We ran DFT (r2SCAN) on Zn2Cu4Y3 (Amm2, orthorhombic) and found that its Vzz(Zn) is -0.68 ×10²¹ V/m², its EFG asymmetry parameter η at the Zn site is 0.04, its magnitude of the Zn quadrupole coupling constant is 2.00 MHz and its position of the highest-frequency peak in the zinc NQR spectrum is 0.601 MHz.